First-principles data

## BaSr2Zr3O9 (barium strontium zirconium oxide) (space group P-3m1)
PBEsol results
unit-cell volume (15 atoms): 214.5 Å³

## SrPtP6 (strontium platinum phosphide) (space group C2/m)
sX-LDA results
unit-cell volume: 328.2 Å³
number of atoms in the cell: 16

## Co2Pt intermetallic (space group C2/c)
r2SCAN results
unit-cell volume: 149.8 Å³
number of atoms in the cell: 12

## NaLi2Sb (sodium lithium antimonide) (space group Fm-3m)
SevenNet-l3i5 (machine-learned potential) results
unit-cell volume: 320.3 Å³
number of atoms in the cell: 16

## ScCdNi4 intermetallic (space group F-43m)
r2SCAN results
unit-cell volume (Z = 4): 316.0 Å³

## zinc-blende SnC (space group F-43m)
PBEsol results
unit-cell volume (8 atoms): 130.6 Å³

## magnesium oxide (MgO) (space group P6_3mc)
r2SCAN results
unit-cell volume: 94.46 Å³
number of atoms in the cell: 8
volume per atom: 11.81 Å³

## K2AlInSb2 (space group Cm)
TPSSh results
unit-cell volume: 420.6 Å³
number of formula units Z: 2

## Mn2La2CGe2 (space group C2/m)
r2SCAN results
unit-cell volume (Z = 2): 262.8 Å³

## Ga2CuAgTe2S2 (space group C2)
r2SCAN results
unit-cell volume: 384.4 Å³
number of atoms in the cell: 16

## FeNi6 intermetallic (space group Immm)
EAM (force field) results
unit-cell volume (14 atoms): 153.9 Å³

## TaW2Mo5 intermetallic (space group I4/mmm)
PBEsol results
unit-cell volume (16 atoms): 250.1 Å³

## lead metatantalate (PbTa2O6) (space group P-31m)
PBE results
unit-cell volume: 134.8 Å³
number of formula units Z: 1

## Bi2LuO4Cl (space group P4/mmm)
PET-MAD-S 1.6 (machine-learned potential) results
unit-cell volume: 131.0 Å³
number of formula units Z: 1

## fcc indium
RPBE results
unit-cell volume (4 atoms): 117.0 Å³

## Ni3BeSi4 (nickel beryllium silicide) (space group R-3m)
r2SCAN results
unit-cell volume (hexagonal axes): 283.9 Å³
number of atoms in the cell: 24

## Al2ZnSeTe3 (space group P1)
HSE06 results
unit-cell volume: 205.2 Å³
number of atoms in the cell: 7

## Li2CaGeSe4 (space group I-42m)
r2SCAN results
unit-cell volume: 369.1 Å³
number of formula units Z: 2

## Cu2GeS2Te (space group Imm2)
HSE06 results
unit-cell volume: 254.2 Å³
number of atoms in the cell: 12

## LaYCl6 (lanthanum yttrium chloride) (space group P-6)
vdW-DF-cx results
unit-cell volume: 196.7 Å³
number of atoms in the cell: 8

## Al4CuBiAg2O12 (space group P-1)
r2SCAN results
unit-cell volume (20 atoms): 195.4 Å³

## gamma-TiAl (space group P4/mmm)
r2SCAN results
unit-cell volume: 32.11 Å³
number of formula units Z: 1

## YMn6Al6 intermetallic (space group Imm2)
r2SCAN results
unit-cell volume (Z = 2): 405.9 Å³
volume per atom: 15.61 Å³

## strontium peroxide (SrO2) (space group Pnma)
r2SCAN results
unit-cell volume: 182.3 Å³
number of formula units Z: 4

## SnGa4Sb2Se (space group I-42m)
HSE06 results
unit-cell volume (Z = 2): 448.6 Å³
volume per atom: 28.04 Å³

## MgCu2Au2 intermetallic (space group C2/m)
r2SCAN results
unit-cell volume: 150.5 Å³
number of formula units Z: 2
volume per atom: 15.05 Å³

## hafnium tetrachloride (HfCl4) (space group P2/c)
r2SCAN+D3(BJ) results
unit-cell volume (10 atoms): 268.4 Å³

## Cu6AlGe (copper aluminum germanide) (space group Pmm2)
PBEsol results
unit-cell volume (Z = 1): 96.67 Å³

## La2SnSe5 (lanthanum tin selenide) (space group Pbam)
r2SCAN+rVV10 results
unit-cell volume (16 atoms): 408.3 Å³
volume per atom: 25.52 Å³

## Mg2CrV3O8 (magnesium chromium vanadium oxide) (space group R-3)
r2SCAN+U results
unit-cell volume (hexagonal axes, 42 atoms): 445.6 Å³
volume per atom: 10.61 Å³

## Tl2O2ClI (space group Pmm2)
HSE06+D3(BJ) results
unit-cell volume: 135.3 Å³
number of formula units Z: 1

## AlIn2P2Sb (space group Imm2)
PBE results
unit-cell volume: 329.6 Å³
number of formula units Z: 2